Calculated properties

r2SCAN meta-GGA predicts that rock-salt YbS [Fm-3m] has a unit-cell volume (8 atoms) of 171.7 Å³ and a volume per atom of 21.46 Å³. r2SCAN meta-GGA predicts that AcRh(BO3)2 [R-3, no. 148] has a unit-cell volume (hexagonal axes) of 354.6 Å³, a number of atoms in the cell of 30 and a volume per atom of 11.82 Å³. r²SCAN+rVV10 predicts that YNpBr6 [C2, no. 5] has a unit-cell volume (Z = 2) of 574.2 Å³. r²SCAN+U gives La2NiMnO6 [P-62c, no. 190] a unit-cell volume of 479.6 Å³ and a number of atoms in the cell of 40. r2SCAN meta-GGA gives PtZn2Ga [P6_3/mmc, no. 194] a unit-cell volume of 125.0 Å³ and a number of atoms in the cell of 8. r2SCAN meta-GGA predicts that SrCoIrB2 [I-4m2, no. 119] has a unit-cell volume (10 atoms) of 150.8 Å³. r²SCAN+rVV10 predicts that Y4Cu3Bi8 [P-4m2] has a unit-cell volume of 384.6 Å³ and a number of formula units Z of 1. r²SCAN+rVV10 gives rocksalt AgI a unit-cell volume of 223.5 Å³, a number of formula units Z of 4 and a volume per atom of 27.94 Å³. r2SCAN meta-GGA predicts that BaS8 [C2, no. 5] has a unit-cell volume of 512.1 Å³, a number of formula units Z of 2 and a volume per atom of 28.45 Å³. HSEsol predicts that MgRhN [P4/mmm, no. 123] has a unit-cell volume of 35.82 Å³ and a number of atoms in the cell of 3. r²SCAN+SOC gives Pt4Al3GaGe4 [P-43m] a unit-cell volume of 208.2 Å³ and a number of formula units Z of 1. r2SCAN meta-GGA predicts that BaZn2Al2Ga3 [Cm] has a unit-cell volume (16 atoms) of 319.6 Å³ and a volume per atom of 19.97 Å³. r²SCAN+D3(BJ) predicts that Zr2SOH2Br2 [Pm, no. 6] has a unit-cell volume (Z = 1) of 137.0 Å³ and a volume per atom of 17.13 Å³. r2SCAN meta-GGA predicts that Sc4BiSe3 [Cmmm, no. 65] has a unit-cell volume of 351.9 Å³ and a number of formula units Z of 2. r²SCANh predicts that Li2HfSe3 [C2/m, no. 12] has a unit-cell volume (24 atoms) of 491.3 Å³ and a volume per atom of 20.47 Å³. DFT (PBEsol) gives HfZr2TiS8 [R3m, no. 160] a unit-cell volume (hexagonal axes) of 640.4 Å³ and a number of atoms in the cell of 36. SCAN+rVV10 gives NaBaAgGeS4 [I-4] a unit-cell volume (Z = 2) of 382.4 Å³. r2SCAN meta-GGA predicts that Zr6TiFe14Co8 [Fm-3m] has a unit-cell volume of 1595 Å³ and a number of formula units Z of 4. r2SCAN meta-GGA predicts that CrSn2 [I4/mmm, no. 139] has a unit-cell volume of 111.2 Å³ and a number of atoms in the cell of 6. r²SCAN-L gives β-Cr2N a unit-cell volume of 86.45 Å³ and a number of atoms in the cell of 9. PET-OMAD-S (machine-learned potential) gives Cs2CoS2F [P-3m1, no. 164] a unit-cell volume of 125.9 Å³ and a number of formula units Z of 1. r2SCAN meta-GGA gives CsGaF4 [P4/mmm, no. 123] a unit-cell volume of 97.55 Å³ and a number of formula units Z of 1. r2SCAN meta-GGA predicts that Zr15N16 [P-1, no. 2] has a unit-cell volume of 382.5 Å³ and a number of formula units Z of 1. r²SCAN-L gives InGe3 [I4/mmm, no. 139] a unit-cell volume of 170.4 Å³ and a number of atoms in the cell of 8. r²SCAN+rVV10 gives Ba2InSbSe5 [Cmc2_1, no. 36] a unit-cell volume of 1077 Å³, a number of formula units Z of 4 and a volume per atom of 29.92 Å³. r2SCAN meta-GGA gives ilmenite-type LiTaO3 [R-3, no. 148] a unit-cell volume (hexagonal axes, 30 atoms) of 335.7 Å³ and a volume per atom of 11.19 Å³. r2SCAN meta-GGA gives PdGeSe [Pca2_1, no. 29] a unit-cell volume of 224.9 Å³ and a number of atoms in the cell of 12. HSE06 hybrid DFT predicts that Ru2AgNiAl4 [P4mm] has a unit-cell volume (8 atoms) of 109.1 Å³ and a volume per atom of 13.64 Å³. PBE+D4 predicts that zincblende HgO has a unit-cell volume of 147.1 Å³ and a number of formula units Z of 4. r2SCAN meta-GGA predicts that Sn3GeSi2N8 [Pm] has a unit-cell volume of 188.7 Å³, a number of formula units Z of 1 and a volume per atom of 13.48 Å³. DFT (PBE) gives Al4O5 [Cmcm, no. 63] a unit-cell volume (36 atoms) of 356.7 Å³ and a volume per atom of 9.909 Å³. DFT (PBEsol) predicts that cubic LaAlO3 [Pm-3m] has a unit-cell volume of 53.65 Å³ and a number of formula units Z of 1.